Calculated properties

* CuRh2Sc (P4/mmm, #123): DFT (PBEsol) ρ × λ (directional average) 7.012 10⁻¹⁶ Ω m², ρ_0λ within the basal plane 6.202 10⁻¹⁶ Ω m², ρ × λ parallel to the c axis 9.489 10⁻¹⁶ Ω m², ν_H 0.326, longitudinal sound speed in the polycrystalline material 5.470 km/s, polycrystalline transverse sound velocity 2.778 km/s
* YRhGe3 (I4mm): r2SCAN meta-GGA B_0 110 GPa
* Ba3In2O5Se (P4/mmm, #123), hole carriers: r²SCAN + SOC (remark: The undoped crystal's own electrons and holes change the coefficient by 10 μV/K or more up to 10¹⁹ per cm³ at 900 K, and the second set's often at heavier doping and lower temperature too. Those values hang on the gap, and on giving electrons and holes the same relaxation time. r2SCAN usually makes a gap too narrow. HSE06 gives these bands a gap of 1.31 eV) S at carrier concentration 1e+18 cm⁻³ and T = 300 K 533 μV/K, S at carrier concentration 1e+19 cm⁻³ and T = 300 K 336 μV/K, S at carrier concentration 1e+20 cm⁻³ and T = 300 K 147 μV/K, S at carrier concentration 1e+21 cm⁻³ and T = 300 K 57 μV/K
* YZn2Si2 (I4/mmm): r2SCAN meta-GGA reflectance (λ = 450 nm) 52 %, reflectance (λ = 550 nm) 57 %, reflectance (λ = 633 nm) 62 %, reflectance (λ = 650 nm) 62 %
* W3TaS2Se4Te2 (P3m1), P3m1 order with 8% unlike pairs: r²SCAN+D3(BJ) atomic volume 21.4 A^3/atom
* Ba2ErO6Sb (Fm-3m, #225): r²SCAN0 (remark: 4f levels left out) calculated minimum direct band gap 7.16 eV
* AlHf2Si (P21/m, #11): r2SCAN meta-GGA Drude plasma frequency 3.82 eV, rms band velocity at the Fermi level 4.65 ×10⁵ m/s, bulk resistivity × electron mean free path 16.7 ×10⁻¹⁶ Ω m², ħω_p,min 3.02 eV, maximum plasma frequency 4.84 eV, ρ_0λ along the best axis 10.5 ×10⁻¹⁶ Ω m²
* Cu3O6Ru (R-3, #148): r2SCAN meta-GGA (remark: metallic, and in good metals electrons carry most of the heat) B/G 2.45, longitudinal sound velocity 6.45 km/s, transverse acoustic velocity 3.32 km/s, average sound velocity 3.72 km/s, Debye characteristic temperature 513 K, κ_ph,min 1.6 W m⁻¹ K⁻¹
* BO9Tb3W (P63, #173), Zr replacing Tb: r²SCAN with HSE06 band edges (remark: further charges may be stable) luminescence band width at room temperature for capture of a hole by the defect with charge 0 0.66 eV
* barium monosulfide (BaS) (P63/mmc, #194): r²SCANh calculated band gap 2.86 eV; vs observed: BaS (NaCl type, Fm-3m): band gap = 3.81 eV (single crystal, 2 K, indirect, X conduction band to Gamma valence band)
* PtCuSb4 (P21/c): r2SCAN meta-GGA width of the energy range where the principal components of Re ε differ in sign 0.00 eV, average imaginary part of the interband relative permittivity (800–2500 nm) 37
* S4SbSr (P-1, #2), biaxially strained by +3% in the (001) plane, cell otherwise fixed: r²SCANh calculated band gap 1.90 eV
* AsNb9O25 (P4/n, #85): r2SCAN meta-GGA harmonic mean of the directional hole effective masses 3.662 mₑ
* Cd2F7Rb2Tl (I4/mmm, #139): r2SCAN meta-GGA electron density-of-states effective mass 0.62 mₑ, N_c at room temperature 1.2e+19 cm⁻³, energy separation to the next conduction band 0.68 eV, effective hole mass 1.9 mₑ, hole density-of-states effective mass 6.9 mₑ, effective density of states in the valence band at room temperature 4.5e+20 cm⁻³
* CaRe2O8 (P-3m1), on the lattice of CaMn2O8: r²SCAN+rVV10 calculated direct band gap 4.388 eV
* AlMoZr (Imma, #74): r2SCAN meta-GGA net magnetic moment μ 0.00 μB/atom